molybdomenite (PbSeO3) was studied in r2SCAN+rVV10, where its phonon entropy Sph(50 K) equals 24.0 J/(mol K), its phonon entropy Sph(100 K) equals 58.5 J/(mol K), its phonon entropy Sph(200 K) equals 110.0 J/(mol K), its phonon entropy Sph(298 K) equals 148.0 J/(mol K), its phonon entropy Sph(600 K) equals 224.5 J/(mol K) and its phonon entropy Sph(1000 K) equals 285.5 J/(mol K). As measured, it has a standard entropy of 166.1 J/(mol K) (298.15 K, derived from measured solubility and reaction enthalpy, uncertainty 21).

Within DFT-r2SCAN, Hf2Co2Ni5 (C2/m) is found to have an energy above the hull (EAH) of 43 meV atom⁻¹, an atomisation energy per atom of 5.41 eV atom⁻¹, a N(EF) of 0.64 per eV per atom, a Sommerfeld parameter γ from the bare DOS at EF of 13.68 mJ/(mol K²), a density of 11.28 g/cm^3 and an E_form (SOC) of -0.368 eV atom⁻¹.

SrAuGa2Sn (Imm2) was studied in DFT-r2SCAN, where its energy above the hull (EAH) equals 14 meV atom⁻¹, its atomisation energy per atom equals 3.38 eV atom⁻¹, its N(EF) equals 0.30 per eV per atom, its Sommerfeld parameter γ from the bare DOS at EF equals 3.50 mJ/(mol K²), its density equals 7.78 g/cm^3 and its E_form (SOC) equals -0.555 eV atom⁻¹.

Within DFT-r2SCAN, PdSn3 with Pt on 4 of 8 Pd sites is found to have a ΔV/V on formation from the elements of -6.27 %, a formation energy of -0.324 eV/atom and a formation energy relative to competing phases of 0.033 eV/atom.

Within r2SCAN+rVV10, La6Ir2TeSe3 (C2/m) is found to have an energy above the hull (EAH) of 22 meV atom⁻¹, an atomisation energy per atom of 5.95 eV atom⁻¹, a N(EF) of 0.51 per eV per atom, a Sommerfeld parameter γ from the bare DOS at EF of 14.3 mJ/(mol K²), a density of 7.55 g/cm^3 and an E_form (SOC) of -1.672 eV atom⁻¹.

Within r2SCAN, harmonic, at constant volume, Hf2Sn (P6_3/mmc) is found to have a CV(298 K) from r2SCAN harmonic phonons of 72.6 J/(mol K).

Cr2NiB2 (Immm) was studied in PBEsol+DMFT, where its electronic heat capacity coefficient equals 7.940 mJ/(mol K²).

TiV5C4 (C2/m) was studied in DFT-r2SCAN, where its energy above the hull (EAH) equals 80 meV atom⁻¹, its atomisation energy per atom equals 6.45 eV atom⁻¹, its N(EF) equals 0.52 per eV per atom, its Sommerfeld parameter γ from the bare DOS at EF equals 12.2 mJ/(mol K²) and its density equals 5.55 g/cm^3.

Within DFT-r2SCAN, Eu6TaO12 (R-3) is found to have an energy above the hull (EAH) of 0.0 meV atom⁻¹, an atomisation energy per atom of 6.04 eV atom⁻¹, a N(EF) of 0.48 per eV per atom, a Sommerfeld parameter γ from the bare DOS at EF of 21.7 mJ/(mol K²), a density of 7.91 g/cm^3 and an E_form (SOC) of -3.161 eV atom⁻¹.

LaFeGe (P4/nmm) was studied in DFT-r2SCAN, where its energy above the hull (EAH) equals 147 meV atom⁻¹, its atomisation energy per atom equals 4.64 eV atom⁻¹, its N(EF) equals 0.66 per eV per atom, its Sommerfeld parameter γ from the bare DOS at EF equals 4.71 mJ/(mol K²) and its density equals 6.87 g/cm^3.

Within r2SCAN+rVV10, Ba6Sb2AsSe (P21/c) is found to have an energy above the hull (EAH) of 87 meV atom⁻¹, an atomisation energy per atom of 3.89 eV atom⁻¹, a N(EF) of 0.33 per eV per atom, a Sommerfeld parameter γ from the bare DOS at EF of 7.8 mJ/(mol K²), a density of 4.72 g/cm^3 and an E_form (SOC) of -1.422 eV atom⁻¹.

Mg2Co5B4 (Fmmm) was studied in DFT-r2SCAN, where its energy above the hull (EAH) equals 33 meV atom⁻¹, its atomisation energy per atom equals 4.90 eV atom⁻¹, its N(EF) equals 0.23 per eV per atom, its Sommerfeld parameter γ from the bare DOS at EF equals 5.9 mJ/(mol K²) and its density equals 5.74 g/cm^3.

L12 ScIr3 (Pm-3m) was studied in DFT-r2SCAN, where its energy above the hull (EAH) equals 6 meV atom⁻¹, its atomisation energy per atom equals 7.01 eV atom⁻¹, its N(EF) equals 1.07 per eV per atom, its Sommerfeld parameter γ from the bare DOS at EF equals 10.12 mJ/(mol K²), its density equals 17.16 g/cm^3 and its E_form (SOC) equals -0.653 eV atom⁻¹.

Within DFT-r2SCAN, antiperovskite Cr3GaN is found to have a wavenumber of the lowest-lying optical phonon at the Brillouin zone centre (negative if imaginary) of 94.66 1/cm, a direction-averaged CLTE at 300 K of 7.274 10⁻⁶/K, a Grüneisen parameter at 300 K of 1.777, a Cp at 300 K of 107.20 J/(mol K) and an entropy at 298.15 K of 121.20 J/(mol K).

Ca2PbSnSi2O10 (P-1) was studied in r2SCAN, harmonic, where its ω_upper/ω_lower of the lowest phonon gap (r2SCAN, 1 if none) equals 1.04, its zero-point energy (r2SCAN) equals 76.8 meV atom⁻¹ and its r2SCAN vibrational entropy at 298 K equals 286 J/(mol K).

Within r2SCAN+rVV10, quasi-harmonic to first order, at constant pressure, with the electrons' part, if any, CdInAsS (P3m1) is found to have a r2SCAN isobaric heat capacity at 300 K of 94.4 J/(mol K).

Within DFT-r2SCAN, HfNi6Al6 (Immm) is found to have an energy above the hull (EAH) of 86 meV atom⁻¹, an atomisation energy per atom of 4.88 eV atom⁻¹, a N(EF) of 0.49 per eV per atom, a Sommerfeld parameter γ from the bare DOS at EF of 14.9 mJ/(mol K²), a density of 6.87 g/cm^3 and an E_form (SOC) of -0.589 eV atom⁻¹.

L12-ordered CoPt3 was studied in r2SCAN, quasi-harmonic to first order, at constant pressure, with the electrons' part, if any, where its r2SCAN isobaric heat capacity at 300 K equals 100.4 J/(mol K).

Rb2Mn3Se4 (Ibam) was studied in r2SCAN+rVV10, where its heat capacity at constant volume (50 K) equals 98.1 J/(mol K), its heat capacity at constant volume (100 K) equals 164.7 J/(mol K), its heat capacity at constant volume (200 K) equals 205.2 J/(mol K), its heat capacity at constant volume (298 K) equals 215.1 J/(mol K), its heat capacity at constant volume (600 K) equals 222.3 J/(mol K) and its heat capacity at constant volume (1000 K) equals 223.2 J/(mol K).

Ba3Pd2Bi3 (Cmcm) was studied in r2SCAN+rVV10, where its energy above the hull (EAH) equals 32 meV atom⁻¹, its atomisation energy per atom equals 3.79 eV atom⁻¹, its N(EF) equals 0.35 per eV per atom, its Sommerfeld parameter γ from the bare DOS at EF equals 6.64 mJ/(mol K²), its density equals 8.29 g/cm^3 and its E_form (SOC) equals -0.880 eV atom⁻¹.

La8P3Se4S (R-3m) was studied in r2SCAN+rVV10, where its energy above the hull (EAH) equals 0.0 meV atom⁻¹, its atomisation energy per atom equals 5.84 eV atom⁻¹, its N(EF) equals 0.35 per eV per atom, its Sommerfeld parameter γ from the bare DOS at EF equals 13.1 mJ/(mol K²) and its density equals 5.84 g/cm^3.

Within DFT-r2SCAN, YTa7O19 (P-6c2) is found to have a heat capacity at constant volume (50 K) of 81 J/(mol K), a heat capacity at constant volume (100 K) of 211 J/(mol K), a heat capacity at constant volume (200 K) of 400 J/(mol K), a heat capacity at constant volume (298 K) of 502 J/(mol K), a heat capacity at constant volume (600 K) of 616 J/(mol K) and a heat capacity at constant volume (1000 K) of 651 J/(mol K).

the (100) SrRh2Sn2 surface (I4/mmm) (film thickness 6.6 Å) was studied in PBEsol+DMFT, where its electronic heat capacity coefficient equals 7.875 mJ/(mol K²).

Within DFT-r2SCAN, Pd2Pt6In (C2/m) is found to have an energy above the hull (EAH) of 46 meV atom⁻¹, an atomisation energy per atom of 5.15 eV atom⁻¹, a N(EF) of 1.16 per eV per atom, a Sommerfeld parameter γ from the bare DOS at EF of 24.57 mJ/(mol K²), a density of 17.74 g/cm^3 and an E_form (SOC) of -0.177 eV atom⁻¹.

Within DFT-r2SCAN, NiCuAuIn (F-43m) is found to have an energy above the hull (EAH) of 71 meV atom⁻¹, an atomisation energy per atom of 3.67 eV atom⁻¹, a N(EF) of 0.39 per eV per atom, a Sommerfeld parameter γ from the bare DOS at EF of 3.68 mJ/(mol K²), a density of 12.2 g/cm^3 and an E_form (SOC) of -0.084 eV atom⁻¹.

Within DFT-r2SCAN, argyrodite Li6O(PO4)Br is found to have a heat capacity at constant volume (50 K) of 34 J/(mol K), a heat capacity at constant volume (100 K) of 88 J/(mol K), a heat capacity at constant volume (200 K) of 177 J/(mol K), a heat capacity at constant volume (298 K) of 230 J/(mol K), a heat capacity at constant volume (600 K) of 291 J/(mol K) and a heat capacity at constant volume (1000 K) of 311 J/(mol K).

Within PBEsol+DMFT, Ru3Rh2Ag (P3m1) is found to have an electronic heat capacity coefficient of 19.650 mJ/(mol K²).

Within DFT-r2SCAN, W5Al (Cmmm) is found to have an energy above the hull (EAH) of 96 meV atom⁻¹, an atomisation energy per atom of 7.20 eV atom⁻¹, a N(EF) of 0.42 per eV per atom, a Sommerfeld parameter γ from the bare DOS at EF of 5.94 mJ/(mol K²), a density of 16.68 g/cm^3 and an E_form (SOC) of 0.045 eV atom⁻¹.

Within DFT-r2SCAN, Tm5Si3C (P63/mcm) is found to have an energy above the hull (EAH) of 33 meV atom⁻¹, a N(EF) of 0.66 per eV per atom, a Sommerfeld parameter γ from the bare DOS at EF of 13.95 mJ/(mol K²) and a density of 8.33 g/cm^3.

Within DFT-r2SCAN, Ti2InAl (Pmmn) is found to have an energy above the hull (EAH) of 62 meV atom⁻¹, an atomisation energy per atom of 4.13 eV atom⁻¹, a N(EF) of 0.51 per eV per atom, a Sommerfeld parameter γ from the bare DOS at EF of 4.76 mJ/(mol K²) and a density of 5.54 g/cm^3.

Cu2VGe (P4/mmm) was studied in DFT-r2SCAN, where its energy above the hull (EAH) equals 95 meV atom⁻¹, its atomisation energy per atom equals 4.16 eV atom⁻¹, its N(EF) equals 0.38 per eV per atom, its Sommerfeld parameter γ from the bare DOS at EF equals 3.56 mJ/(mol K²) and its density equals 8.06 g/cm^3.

Nb4W2Ge3C3 (C2/c) was studied in DFT-r2SCAN, where its energy above the hull (EAH) equals 60 meV atom⁻¹, its atomisation energy per atom equals 6.71 eV atom⁻¹, its N(EF) equals 0.46 per eV per atom, its Sommerfeld parameter γ from the bare DOS at EF equals 13.1 mJ/(mol K²), its density equals 9.85 g/cm^3 and its E_form (SOC) equals -0.360 eV atom⁻¹.